Simulation summary

formula & symmetry & method & DOS at EF [per eV per atom] \\
\hline
rhombohedral Ir2Co3 & R-3m & r2SCAN & 1.00 \\
orthorhombic CuSrBaSi3 & Fmmm & r2SCAN & 0.15 \\
Ca2PdPt4Ga3 & P-4m2 & r2SCAN & 0.46 \\
Sc6IrAg5 & Immm & r2SCAN & 0.69 \\